First-principles data

formula; symmetry; functional; remark; result
Bi2 Ni4 Sb2 Ti3; I-42m, no. 121; HSE06 + spin-orbit coupling; -; "undoped Seebeck coefficient (a, 300 K) 636 μV/K; undoped Seebeck coefficient (a, 600 K) 249 μV/K; undoped Seebeck coefficient (a, 900 K) 100 μV/K; undoped Seebeck coefficient (c, 300 K) -1161 μV/K; undoped Seebeck coefficient (c, 600 K) -655 μV/K; undoped Seebeck coefficient (c, 900 K) -419 μV/K"
O6 Rh2 U1; P4_2/mnm, no. 136; r2SCAN + spin-orbit coupling; The undoped crystal's own electrons and holes change the coefficient by 10 μV/K or more up to 10¹⁹ per cm³ at 600 K and up to 10²⁰ at 900 K, and the second set's often at heavier doping and lower temperature too. Those values hang on the gap, and on giving electrons and holes the same relaxation time. r2SCAN usually makes a gap too narrow. HSE06 gives these bands a gap of 1.96 eV; "undoped Seebeck coefficient (300 K) 744 μV/K; undoped Seebeck coefficient (600 K) 453 μV/K; undoped Seebeck coefficient (900 K) 337 μV/K"
chalcopyrite BeGeAs2; -; HSE06 + spin-orbit coupling; -; "undoped Seebeck coefficient (600 K) 65 μV/K; undoped Seebeck coefficient (900 K) 63 μV/K"
beta-K2Te2; P6_3/mmc, no. 194; HSE06 + spin-orbit coupling; -; "undoped Seebeck coefficient (a, 600 K) -190 μV/K; undoped Seebeck coefficient (a, 900 K) -198 μV/K"
CdO; Fm-3m; r2SCAN + spin-orbit coupling; The undoped crystal's own electrons and holes change the coefficient by 10 μV/K or more up to 10¹⁹ per cm³ at 300 K, up to 10²⁰ at 600 K and up to 10²¹ at 900 K, and the second set's often at heavier doping and lower temperature too. Those values, of which some even have their sign reversed, hang on the gap, and on giving electrons and holes the same relaxation time. r2SCAN usually makes a gap too narrow. HSE06 gives these bands a gap of 0.88 eV; "undoped Seebeck coefficient (300 K) -47 μV/K; undoped Seebeck coefficient (600 K) -11 μV/K; undoped Seebeck coefficient (900 K) -1 μV/K"
Zr2Pd2InBi; I-42d; r2SCAN + spin-orbit coupling; The undoped crystal's own electrons and holes change the coefficient by 10 μV/K or more up to 10¹⁹ per cm³ at 600 K and up to 10²⁰ at 900 K, and the second set's often at heavier doping and lower temperature too. Those values, of which some even have their sign reversed, hang on the gap, and on giving electrons and holes the same relaxation time. HSE06 gives these bands a gap of 0.56 eV; "undoped Seebeck coefficient (300 K) -222 μV/K; undoped Seebeck coefficient (600 K) -141 μV/K; undoped Seebeck coefficient (900 K) -120 μV/K"
B1 Ba3 O3 P1; P6_3/mmc, no. 194; r2SCAN + spin-orbit coupling; -; "undoped Seebeck coefficient (a, 900 K) -529 μV/K; undoped Seebeck coefficient (c, 900 K) 518 μV/K"
Cu2 O1; P2_1/m, no. 11; r2SCAN + spin-orbit coupling; The undoped crystal's own electrons and holes change the coefficient by 10 μV/K or more up to 10²⁰ per cm³ at 300 K, up to 10²⁰ at 600 K and up to 10²¹ at 900 K, and the second set's often at heavier doping and lower temperature too. Those values, of which some even have their sign reversed, hang on the overlap, and on giving electrons and holes the same relaxation time. r2SCAN can close a real gap. HSE06 gives these bands a gap of 0.35 eV; "undoped Seebeck coefficient (best conducting, 300 K) -21 μV/K; undoped Seebeck coefficient (best conducting, 600 K) -34 μV/K; undoped Seebeck coefficient (best conducting, 900 K) -35 μV/K; undoped Seebeck coefficient (second, 300 K) 21 μV/K; undoped Seebeck coefficient (second, 600 K) 14 μV/K; undoped Seebeck coefficient (second, 900 K) 0 μV/K"